First-principles data

Boltzmann equation in r²SCAN predicts that LaRh3O6 in Cmmm (remark: without scattering by electrons or spins; metallic, and in good metals electrons carry most of the heat; the lattice part leaves out scattering by electrons, so may be too high) has a ratio of the lattice thermal conductivity in r2SCAN at 300 K in the best direction to that in the worst of 1.3, a lattice thermal conductivity in r2SCAN at 300 K in the worst direction of 16.48 W/(m K) and a mean lattice thermal conductivity at 300 K by the Boltzmann equation in r2SCAN of 18.38 W/(m K).